Crystal; Space group; System; Functional; Remark; Result
Zn8Rh4Ca; I4/mmm; -; r2SCAN; -; bulk modulus 120 GPa
Ga3NiIr2Ti3; P-62m; -; r2SCAN; -; "density 10.10 g/cm³; mean distance to the nearest neighbour 2.552 Å; lattice constant a 7.098 Å; lattice constant c 3.000 Å; mean distance from the Ga site to its 2 nearest neighbours 2.430 Å"
PdNi2Zn; P4/mmm; on the lattice of PdNi2Al; PBEsol; -; "longitudinal speed of sound in a polycrystal 5.297 km/s; transverse speed of sound in a polycrystal 2.578 km/s; elastic Debye temperature 375.9 K"
ZrTe2 (zirconium ditelluride); P63mc; -; r2SCAN+rVV10; -; "field gradient Vzz (Zr) -4.29 ×10²¹ V/m²; field gradient's asymmetry (Zr) 0.00; quadrupole coupling size (Zr) 18.3 MHz; highest NQR line (Zr) 5.48 MHz"
Sc4PtAu3; Pmmm; -; r2SCAN; -; states at Fermi level with spin-orbit coupling 0.60 per eV per atom
BiGaNi2Hf2; I-42d; -; r2SCAN; -; "hole mass (in the ab plane) 0.77 m_e; hole mass (along c) 0.76 m_e"
GaCuTeSe; I212121; -; r2SCAN+rVV10; -; "mean Bader charge (Cu) 0.31 e; mean Bader charge (Ga) 0.86 e; mean Bader charge (Te) -0.44 e; mean Bader charge (Se) -0.73 e"
Li2B10H10 (lithium closo-decaborate); P6422; at 300 K; r2SCAN; -; isochoric heat capacity 1.72 MJ/(m³ K)
RbBrF; I4/mmm; -; HSE06; -; "lattice constant a 4.088 Å; lattice constant c 19.83 Å; density 3.696 g/cm³; mean distance to the nearest neighbour 2.542 Å; mean distance from Br to its 2 nearest neighbours 2.427 Å"
PaPO4F2; Pmmn; -; r2SCAN+rVV10; -; "effective density of valence states at 300 K 1.4e+21 per cm³; distance to the next valence band 0.00 eV"
monoclinic hafnium oxide; -; vacancy-assisted diffusion of substitutional Sn on Hf sites, q = -4; r2SCAN; -; "migration barrier (along [0 0 1]) 2.77 eV; top of the highest hop in which the guest moves 2.77 eV; upper bound on the migration barrier (within the (1 0 0) plane) 3.00 eV; upper bound on the migration barrier (in all three dimensions) 3.78 eV"
CoGeS; P21/c; electrons in the conduction band; r2SCAN+SOC; The undoped crystal's own electrons and holes change the coefficient by 10 μV/K or more up to 10¹⁹ per cm³ at 300 K, up to 10²⁰ at 600 K and up to 10²¹ at 900 K, and the second set's often at heavier doping and lower temperature too. Those values, of which some even have their sign reversed, hang on the gap, and on giving electrons and holes the same relaxation time. r2SCAN usually makes a gap too narrow. HSE06 gives these bands a gap of 0.39 eV; "Seebeck coefficient at 300 K (doping 1e+18 per cm³) 129 μV/K; Seebeck coefficient at 300 K (doping 1e+19 per cm³) -410 μV/K; Seebeck coefficient at 300 K (doping 1e+20 per cm³) -305 μV/K; Seebeck coefficient at 300 K (doping 1e+21 per cm³) -126 μV/K"
MnPd4Sn; C2/m; -; r2SCAN; -; "field gradient Vzz (Mn) 1.55 ×10²¹ V/m²; field gradient's asymmetry (Mn) 0.52; quadrupole coupling size (Mn) 12.4 MHz; highest NQR line (Mn) 3.54 MHz; field gradient Vzz (Sn) -3.48 ×10²¹ V/m²; field gradient's asymmetry (Sn) 0.78"
amorphous Ge41As25Se34; -; -; r2SCAN with HSE06's shift; a learned potential made the glass; refractive index at 1550 nm 3.962
CaLa2Mg3; P4/mmm; -; r2SCAN; -; "permittivity at 633 nm (ε1) -7.2; permittivity at 633 nm (ε2) 17"
Sn2O3 (tin sesquioxide); C2/m; -; HSE06; -; theoretical band gap 2.02 eV